DFT results

Pt3AuBi8 (space group R-3) by r2SCAN+rVV10 -> interband ε2 (3 eV) 15, interband ε2 (5 eV) 6.4
Sc3Ni2Al (space group P4/mmm, No. 123) by r2SCAN -> interband ε2 (0.5 eV) 46, interband ε2 (0.75 eV) 24, interband ε2 (1 eV) 17, interband ε2 (1.25 eV) 14, interband ε2 (1.5 eV) 13, interband ε2 (2 eV) 12
La4GaSe3 (space group Pm-3m, No. 221) by r2SCAN+rVV10 -> interband ε2 (0.5 eV) 41, interband ε2 (0.75 eV) 24, interband ε2 (1 eV) 29, interband ε2 (1.25 eV) 15, interband ε2 (1.5 eV) 9.5, interband ε2 (2 eV) 7.6
Mg2NiGa6 (space group C2/m, No. 12) by r2SCAN -> interband ε2 (0.5 eV) 92, interband ε2 (0.75 eV) 73, interband ε2 (1 eV) 55, interband ε2 (1.25 eV) 48, interband ε2 (1.5 eV) 40, interband ε2 (2 eV) 30
PdGa (space group P213, No. 198) by r2SCAN -> interband ε2 (0.5 eV) 36, interband ε2 (0.75 eV) 48, interband ε2 (1 eV) 24, interband ε2 (1.25 eV) 20, interband ε2 (1.5 eV) 19, interband ε2 (2 eV) 27
Sc3Pd4Zn4 (space group Immm) by r2SCAN -> interband ε2 (3 eV) 9.7, interband ε2 (5 eV) 6.3
V2CrFe (space group P4/mmm, No. 123) by r2SCAN -> interband ε2 (0.5 eV) 35, interband ε2 (0.75 eV) 34, interband ε2 (1 eV) 36, interband ε2 (1.25 eV) 29, interband ε2 (1.5 eV) 28, interband ε2 (2 eV) 25
TiMoB3 (space group Cmcm, No. 63) by r2SCAN -> interband ε2 (3 eV) 16, interband ε2 (5 eV) 13
La3P2Se (space group Immm, No. 71) by r2SCAN+rVV10 -> interband ε2 (3 eV) 5.6, interband ε2 (5 eV) 7.4
Ce2Zn6Ge3 (space group P-62m, No. 189) by r2SCAN -> interband ε2 (0.5 eV) 24, interband ε2 (0.75 eV) 24, interband ε2 (1 eV) 23, interband ε2 (1.25 eV) 26, interband ε2 (1.5 eV) 28, interband ε2 (2 eV) 32
NiCu3Au4 (space group Pmmm) by r2SCAN -> interband ε2 (0.5 eV) 58, interband ε2 (0.75 eV) 29, interband ε2 (1 eV) 27, interband ε2 (1.25 eV) 24, interband ε2 (1.5 eV) 19, interband ε2 (2 eV) 12
Lu4Ir7Ge6 (space group Im-3m) by r2SCAN -> interband ε2 (0.5 eV) 16, interband ε2 (0.75 eV) 9.8, interband ε2 (1 eV) 9.8, interband ε2 (1.25 eV) 10, interband ε2 (1.5 eV) 12, interband ε2 (2 eV) 16
Sr4Pd (space group I4/mmm, No. 139) by r2SCAN+rVV10 -> interband ε2 (3 eV) 2.7, interband ε2 (5 eV) 1.3
Pd3Zn (space group I4/mmm, No. 139) by r2SCAN -> interband ε2 (3 eV) 11, interband ε2 (5 eV) 5.3
LuIn3 (space group Pm-3m, No. 221) by r2SCAN -> interband ε2 (3 eV) 10, interband ε2 (5 eV) 6.1
Sr3MgGa (space group Cmcm) by r2SCAN -> interband ε2 (0.5 eV) 80, interband ε2 (0.75 eV) 48, interband ε2 (1 eV) 27, interband ε2 (1.25 eV) 21, interband ε2 (1.5 eV) 17, interband ε2 (2 eV) 7.8